Calculated properties

r2SCAN + spin-orbit coupling gives p-type conduction in K$_{4}$Ru(NO$_{2}$)$_{6}$ (potassium hexanitroruthenate(II)) (R$\bar{3}$, #148) (remark: The holes are so heavy that they may hop rather than move in bands, which the calculation assumes) a thermoelectric power (TEP) at 900 K with doping of 1e+18 per cubic centimetre of 881 μV/K, a thermoelectric power (TEP) at 900 K with doping of 1e+19 per cubic centimetre of 683 μV/K, a thermoelectric power (TEP) at 900 K with doping of 1e+20 per cubic centimetre of 485 μV/K and a thermoelectric power (TEP) at 900 K with doping of 1e+21 per cubic centimetre of 297 μV/K.
r2SCAN gives Al$_{2}$ZrHf (P4/mmm, #123) an interband ε$_{2}$ at 0.5 eV of 51, an interband ε$_{2}$ at 0.75 eV of 37, an interband ε$_{2}$ at 1 eV of 22, an interband ε$_{2}$ at 1.25 eV of 17, an interband ε$_{2}$ at 1.5 eV of 17 and an interband ε$_{2}$ at 2 eV of 16.
r2SCAN with HSE06 band edges predicts that crystalline Ti$_{3}$ScN$_{4}$ on an Al$_{2}$O$_{3}$ substrate, with 4.5 interfacial O atoms per nm² (remark: a learned potential made the glass; doubtful) has a hole barrier height of 2.791 eV.
r2SCAN predicts that Sn$_{3}$Pd$_{12}$W (P4/mmm, #123) has a plasma frequency ω$_{p}$ of 2.50 eV, a Fermi velocity v$_{F}$ (rms) of 3.40 ×10⁵ m/s, a ρλ of 28.8 ×10⁻¹⁶ Ω m², a min. plasma freq. of 1.65 eV, a plasma frequency along the direction where it is highest of 2.83 eV and an electrical resistivity times electron mean free path (ρ·λ) for transport along the best axis of 22.9 ×10⁻¹⁶ Ω m².
PET-OMat-S (machine-learned potential) predicts that Pd$_{2}$LaSrAs$_{2}$ (P$\bar{3}$m1, #164) has a K$_{0}$ of 72 GPa.
r2SCAN and r2SCAN+rVV10 gives SnAu$_{2}$S$_{3}$ (Cmc2$_{1}$, #36) a largest component of the Pockels tensor of 2.06 pm/V, a (n³r)_max of 38.3 pm/V and a maximum n³r/ε with ε along the applied field of 4.34 pm/V.
r2SCAN+rVV10 gives C$_{14}$H$_{11}$NO$_{2}$S (P$\bar{1}$, #2) an average Bader volume of C of 10.6 Å^3, an average Bader volume of H of 6.2 Å^3, an average Bader volume of O of 19.4 Å^3, an average Bader volume of N of 13.5 Å^3 and an average Bader volume of S of 6.0 Å^3.
r2SCAN predicts that Ni2IrPt (P4/mmm) has a real part ε$_{1}$ of the complex permittivity for 633 nm light of -24 and an absorptive part ε$_{2}$ of the complex permittivity for 633 nm light of 29.